- Sn3Ga2Sr (Cmcm): r2SCAN conventional cell volume (Z = 4) 688.8 Å³
- GaAlAu6Sr4 (Fmm2): r2SCAN conventional cell volume 1217 Å³, number of formula units Z 4
- RhTe2 (Pnnm): vdW-DF-cx conventional cell volume (6 atoms) 142.1 Å³
- RuY2F2 (I4/mmm): PET-MAD-S 1.6 (machine-learned potential) conventional cell volume 161.8 Å³, number of atoms in the cell 10, volume per atom 16.18 Å³
- Zn8Rh (I4/mmm): PET-MAD-S 1.6 (machine-learned potential) (remark: doubtful: it relaxed to a cell whose proportions differ from the given one's by over 8%) conventional cell volume (18 atoms) 249.7 Å³
- CuAg2AsSe4 (I-4): PBEsol conventional cell volume (Z = 2) 378.1 Å³, volume per atom 23.63 Å³
- BAsO3 (R3c): r2SCAN+D4 conventional cell volume (hexagonal axes, Z = 6) 393.9 Å³
- YMnAl2 (Cmcm): HSE12s conventional cell volume 328.5 Å³, number of atoms in the cell 16
- α-MoSi2: RPBE conventional cell volume (6 atoms) 82.50 Å³, volume per atom 13.75 Å³
- CoPt4 (I4/mmm): EAM (force field) conventional cell volume (10 atoms) 141.8 Å³
- Np2CaO6 (C2/c): r2SCAN conventional cell volume (Z = 4) 468.7 Å³
- NiSr2Si3 (Pmm2): HSE06 conventional cell volume 132.5 Å³, number of atoms in the cell 6
- Sn2Ag2Ba (Fmmm): PBEsol conventional cell volume 520.2 Å³, number of atoms in the cell 20
- BiYSe3 (R3m): r2SCAN conventional cell volume (hexagonal axes, Z = 3) 443.6 Å³, volume per atom 29.57 Å³
- IrReB4 (Pmma): r2SCAN conventional cell volume (12 atoms) 110.0 Å³
- Au2BeSn (P4/mmm): r2SCAN conventional cell volume 70.20 Å³, number of atoms in the cell 4, volume per atom 17.55 Å³